Calculated properties

DFT (r2SCAN) predicts that KCuH$_2$Se$_2$O$_6$Br [P2/c] has an energy above the convex hull of 0.0 meV atom⁻¹, an atomisation energy per atom of 3.57 eV atom⁻¹ and a theoretical density of 3.72 g/cm3.
DFT (r2SCAN) gives Nb7Ir6 [R-3m] a perceptual lightness L* of 82, an a* of 2, a CIELAB b* of 1 and a metric chroma C*$_{ab}$ of 2.
DFT (r2SCAN) gives a random alloy of Mo0.381Cr0.619Si2 [P6222] a mixing enthalpy ΔH$_{mix}$ of 21.9 meV atom⁻¹, an interaction parameter Ω of 0.279 eV per shared site, a theoretical density of 5.63 g/cm3 and a volume in excess of the Vegard's law prediction of 0.6 %.
DFT (r2SCAN) gives AgRh$_2$Mg$_3$ [Cmmm] a 4d-projected local density of states at the Fermi level per eV per rhodium atom of 0.19 and a 4d-projected local density of states at the Fermi level per eV per silver atom of 0.012.
r2SCAN+rVV10 predicts that SrAl2SiS6 [C2/c] has an average Bader charge of Sr of 1.60 e, an average Bader charge of Al of 2.36 e, an average Bader charge of Si of 2.68 e and an average Bader charge of S of -1.50 e.
DFT (r2SCAN) predicts that Cu$_2$GeS$_3$ [Imm2] has a 3d-projected local density of states at the Fermi level per eV per copper atom of 0.043, a 4s-projected local density of states at the Fermi level per eV per germanium atom of 0.008, a 4p-projected local density of states at the Fermi level per eV per germanium atom of 0.011 and a 3p-projected local density of states at the Fermi level per eV per sulfur atom of 0.033.
DFT (r2SCAN) predicts that MoGeSi [C2/c] has a heat of formation of -0.16 eV atom⁻¹.
r2SCAN+rVV10 predicts that Ag$_3$K$_2$FrP$_2$ [R$\bar{3}$m] has a silver electric field gradient (V$_{zz}$) of -21.2 ×10²¹ V/m², an asymmetry parameter of the electric field gradient at Ag of 0.03, a phosphorus electric field gradient (V$_{zz}$) of 1.00 ×10²¹ V/m² and an asymmetry parameter of the electric field gradient at P of 0.00.
r2SCAN+rVV10 gives VS$_2$ [P6$_3$mc] a transport spin polarization P$_t$ of 46 %.
r2SCAN+rVV10 predicts that AcYK$_2$Se$_4$ [P2/m] has an yttrium electric field gradient (V$_{zz}$) of 1.94 ×10²¹ V/m², an asymmetry parameter of the electric field gradient at Y of 0.22, an actinium electric field gradient (V$_{zz}$) of 11.7 ×10²¹ V/m² and an asymmetry parameter of the electric field gradient at Ac of 0.76.
DFT (r2SCAN) predicts that AlPtSc [Pnma] has a C11 of 172 GPa, a C12 of 97.5 GPa, a C13 of 102 GPa, a C22 of 227 GPa, a C23 of 112 GPa and a C33 of 211 GPa.
DFT (r2SCAN) gives Cr$_2$SiTe$_4$ [Fd$\bar{3}$m] a V/N of 27.3 A^3/atom.